formula  symmetry  theory  remark  result
TaTiNbMo5  I4mm  optPBE-vdW  -  cell volume V 262.6 Å³; number of formula units Z 2
ZnH2Se2O8  P21/c  r2SCAN+rVV10  -  cell volume V (26 atoms) 306.5 Å³
Co3Cu2  C2/m  AM05  -  cell volume V 106.6 Å³; number of atoms in the cell 10
Mg2ZrO4  Imma  LDA  -  cell volume V 320.9 Å³; number of formula units Z 4; volume per atom 11.46 Å³
lithium thioindate  Cm  r2SCAN  -  cell volume V 1455 Å³; number of formula units Z 16
ZnCd  C2/m  MACE-MPA-0 (machine-learned potential)  -  cell volume V 157.7 Å³; number of atoms in the cell 8
Ir6SnGe  I-42m  r2SCAN  -  cell volume V 240.8 Å³; number of formula units Z 2
TiTaSiGe  Pmmm  PBEsol  -  cell volume V 123.3 Å³; number of atoms in the cell 8
Ba2Cu2HfSe5  C2/m  r2SCAN  -  cell volume V (Z = 2) 501.2 Å³
SrAuGa  Imm2  r2SCAN+rVV10  -  cell volume V 280.7 Å³; number of formula units Z 4
Pt2Mo-type MoNi2  Immm  PBEsol  -  cell volume V (6 atoms) 71.29 Å³
Zr3Co6AlIn2  Immm  HSE06  doubtful  cell volume V 386.5 Å³; number of formula units Z 2
Nb4VGe3  I4/mcm  r2SCAN  -  cell volume V (Z = 4) 512.0 Å³; volume per atom 16.00 Å³
ScRhCoSi2  C2  PBEsol  -  cell volume V (Z = 6) 427.9 Å³
SnGeSi6  Amm2  PBE  -  cell volume V 360.4 Å³; number of formula units Z 2
VMoN2  R-3m  PBE  doubtful  cell volume V (hexagonal axes, 12 atoms) 113.6 Å³
rocksalt chromium nitride  -  r2SCAN  -  cell volume V (Z = 4) 73.24 Å³; volume per atom 9.155 Å³
HgZn3STe3  R3m  Stillinger-Weber (force field)  -  cell volume V (hexagonal axes) 650.3 Å³; number of atoms in the cell 24
ZrSiC2  P3m1  PBE  -  cell volume V 53.86 Å³; number of atoms in the cell 4
Cs2SrF4  I4/mmm  HSE06  -  cell volume V 341.2 Å³; number of formula units Z 2
MoReB2  I41md  r2SCAN  -  cell volume V 162.1 Å³; number of atoms in the cell 16
tin dioxide  Imma  PBEsol  -  cell volume V (24 atoms) 519.5 Å³
InAl3N4  R3m  PBEsol  -  cell volume V (hexagonal axes) 279.8 Å³; number of formula units Z 3; volume per atom 11.66 Å³
AgCu2Al  I4/mmm  HSE06  -  cell volume V (8 atoms) 111.9 Å³